Simulation summary

When the calcium iron nitride Ca₃Fe₂N₄ [Imm2] (at T = 600 K) is calculated with r²SCAN, the median v_g of heat-carrying phonons along the direction of lowest κ is 2.1 km/s and the median τ_ph (heat carriers, lowest-κ direction) is 1.5 ps.
We ran r²SCAN on the La-Co-Ni compound La₃CoNi [C2/m] and found that its formation energy per atom is -0.08 eV/atom.
When Cl_O in yttrium scandium oxide YSc₃O₆ [Ia3̄] is calculated with HSE (remark: further charges may be stable), the zero-phonon line for hole capture in charge state 0 is 4.86 eV, the reorganization energy for hole capture by the q = 0 defect is 1.17 eV, the mean phonon energy of the q → q + 1 hole-capture transition with q = 0 is 59 meV, the Huang–Rhys factor (lower bound) for hole capture in the 0 charge state is 19.7, the ΔE_b (classical, nonradiative hole capture, q = 0) is 2.93 eV and the peak photon energy emitted if hole capture by the 0 charge state is radiative is 3.70 eV.
When V_Co⁰ in cobalt tantalum sulfide Co₂Ta₉S₆ [P6̄2m] (Co-rich limit) is calculated with r²SCAN, the unrelaxed formation energy E_f is 2.00 eV and the total moment difference (final − initial) is 1 Bohr magnetons.
When Fm3̄m CdF₂(111)/P6₃/mmc InGaO₃(0001) is calculated with r2SCAN+rVV10, the work of separation W_sep is 1.11 J m⁻², the closest atomic contact across the interface is 1.87 Å and the interfacial dipole is -0.980 eV.
When V_Se in CuAlTeSe [Cc] is calculated with r2SCAN with HSE06 band edges, the unpaired electron count at charge +2 is 0.00, the unpaired electron count at charge 0 is 0.00, the unpaired electron count at charge -1 is 1 and the unpaired electron count at charge -2 is 0.00.
When LaSi₄C₄ [P6̄m2] is calculated with PBEsol+D3(BJ), the theoretical bandgap is 0.00 eV.
When the lead gallium bromide PbGa₂Br₄ [Cmmm] is calculated with r2SCAN+rVV10, the Pb 6s orbital occupancy per atom is 2.0, the VBM-referenced center of mass of the occupied Pb 6s partial DOS is -8.03 eV, the Pb 6p orbital occupancy per atom is 1.3, the Ga 4s orbital occupancy per atom is 1.9, the VBM-referenced center of mass of the occupied Ga 4s partial DOS is -3.95 eV and the Ga 4p orbital occupancy per atom is 1.0.
When the (110) face of germanium (Ge) is calculated with r²SCAN, the surface formation energy is 1.21 J m⁻². In experiments on Ge (Fd-3m), the surface energy is 1.06 J/m² ({111} implied).
When the potassium cadmium phosphide K₄CdP₂ [R3̄m] is calculated with r2SCAN+rVV10, the average phonon frequency of the K atoms is 102 cm-1, the average phonon frequency of the Cd atoms is 96 cm-1 and the average phonon frequency of the P atoms is 191 cm-1.
We ran HSE on the gallium uranium chloride GaUCl₆ [C2/m] and found that its theoretical 1L band gap is 2.26 eV.
We ran r²SCAN on the (010) surface of Sr7LaPt2 [C2/m] and found that its WF is 2.47 eV.
When ZnIn2SnSb4 [I-42m] is calculated with r2SCAN+rVV10, the compression modulus is 48 GPa.
We ran r2SCAN+U on the cobalt iron vanadium oxide CoFeVO₅ [Cmc2₁] and found that its shear modulus G is 39 GPa and its Young's modulus is 104 GPa.
When p-type conduction in Sr₂Ca₂P₂O [I4/mmm] is calculated with HSE06 with spin–orbit coupling, the Seebeck coefficient at 600 K and a carrier concentration of 1e+18 cm⁻³ is 659 μV/K, the Seebeck coefficient at 600 K and a carrier concentration of 1e+19 cm⁻³ is 461 μV/K, the Seebeck coefficient at 600 K and a carrier concentration of 1e+20 cm⁻³ is 268 μV/K and the Seebeck coefficient at 600 K and a carrier concentration of 1e+21 cm⁻³ is 96 μV/K.
When V_Ta⁰ (next to 1 Al and 13 Ta) in Ta-Al compound Ta₈Al [I4/mmm] (27-atom supercell, Al-rich conditions) is calculated with GGA-PBEsol, the E_f is 3.06 eV.
We ran GGA-PBEsol on cubic boron nitride and found that its Hill-averaged shear modulus G_H is 388.5 GPa, its polycrystalline Young's modulus (Hill) is 873.3 GPa, its C11 is 792.8 GPa, its C12 is 184.2 GPa, its C44 is 457.4 GPa and its Poisson's ratio (Voigt–Reuss–Hill average) is 0.124. Measurements on it find a shear modulus of 409 GPa (cubic), a Young's modulus of 846 GPa (cubic, 298 K), a C11 of 820 GPa (cubic, 298 K), a C12 of 190 GPa (cubic, 298 K), a C44 of 480 GPa (cubic) and a Poisson's ratio of 0.12 (cubic).
We ran HSE on the (010) face of calcium arsenide CaAs₂ [Pnma] (3.8 Å thick) and found that its theoretical bandgap is 0.95 eV.
We ran r²SCAN on Hf₂TiS₅Se [Cm] and found that its theoretical bandgap is 0.69 eV.
We ran r²SCAN on Ba₂Co₂Ge₂C [P1̄] and found that its compression modulus is 55 GPa.
When F4̄3m InAs(110) covered by Ibam SiSe₂(010), fit 3 is calculated with r2SCAN+rVV10 with HSE06 band edges, the valence-band offset (SiSe₂ minus InAs) is -1.50 eV and the conduction-band offset (SiSe₂ minus InAs) is 0.865 eV.
We ran r2SCAN+D4 on LBO (lithium triborate) and found that its formation energy per atom is -2.61 eV/atom. In experiments on it, the formation enthalpy is -1113.7 kcal/mol for Li2B6O10 (polycrystal, 298 K, solution calorimetry).
We ran DD-RSH-CAM with spin-orbit coupling on ScSbS₃ [P2₁/m] and found that its theoretical bandgap is 1.50 eV.
We ran r²SCAN on the Ba-Pt-Zn-Sn compound Ba₂PtZn₃Sn₄ [P4̄m2] and found that its Pt–Sn nearest-neighbor distance is 2.73 Å, its Zn–Sn nearest-neighbor distance is 2.73 Å and its Ba–Pt nearest-neighbor distance is 3.58 Å.